According to r2SCAN meta-GGA, Y3Cu3Zn (space group C2/m, #12) has a plasma frequency of 2.78 eV, a rms Fermi velocity of 2.64 ×10⁵ m/s, a resistivity times mean free path of 18.5 ×10⁻¹⁶ Ω m², a lowest plasma frequency of 2.06 eV, a highest plasma frequency of 3.70 eV and a resistivity times mean free path along best axis of 11.2 ×10⁻¹⁶ Ω m².